HSEsol run on rock-salt magnesium selenide finished: cell volume (8 atoms) = 160.4 Å³, volume per atom = 20.05 Å³